{"compound": "Ni3Pd", "space_group": "Cmmm, no. 65", "method": "PBEsol", "remark": "another spin order may be lower", "total spin moment [μB per formula unit]": 2.13}
{"compound": "FeZn3", "space_group": "I4/mmm, no. 139", "method": "PBEsol", "remark": "other calculations of this phase find no net moment", "net magnetic moment [μB per formula unit]": 1.26}
{"compound": "MnBr2", "space_group": "P-3m1, no. 164", "method": "r2SCAN+rVV10", "magnetic moment [μB/formula unit]": 0.00}
{"compound": "HfCr2N", "space_group": "Cm", "method": "MS-B86bl", "remark": "doubtful; another spin order may be lower", "net magnetisation [μB per formula unit]": 2.13}
{"compound": "Pa3Te", "space_group": "Pm-3m, no. 221", "method": "r2SCAN", "net magnetic moment [μB per formula unit]": 0.00}
{"compound": "Ti2SnO6", "space_group": "P4_2/mnm, no. 136", "method": "r2SCAN+U+rVV10", "magnetic moment per formula unit [μB]": 0.00}
{"compound": "ScTa2S6", "space_group": "C2/m", "method": "r2SCAN+D4", "net magnetisation [μB per formula unit]": 0.00}
{"compound": "La6CoBi2", "space_group": "P4/mnc, no. 128", "method": "r2SCAN", "magnetic moment [μB/formula unit]": 0.00}